At the r2SCAN+U level, LiNiVO₄ (lithium nickel vanadate) (P4₁22) shows a unit cell volume (28 atoms) of 275.2 Å³.

At the PBEsol level, Ti₂AlC MAX phase shows a unit cell volume (8 atoms) of 109.0 Å³.

According to PBEsol, Sc₄GaAlN₆ (Amm2) has a unit cell volume of 252.4 Å³ and a number of formula units Z of 2.

At the HSEsol+SOC level, Cu₂InSn (Pmc2₁) shows a unit cell volume of 139.3 Å³ and a number of formula units Z of 2.

According to r2SCAN+rVV10, Zn₃In₂F₈ (C2/m) has a unit cell volume of 428.2 Å³ and a number of formula units Z of 2.

At the r²SCAN level, Sc₄Be₃Ge₄ (Pmm2) shows a unit cell volume (11 atoms) of 181.7 Å³ and a volume per atom of 16.52 Å³.

According to r2SCAN+SOC, ZnCd2HgS3Se (Pm) has a unit cell volume (8 atoms) of 197.7 Å³.

According to r2SCAN+rVV10, rhombohedral caesium germanium iodide has a unit cell volume (hexagonal axes, Z = 3) of 630.3 Å³.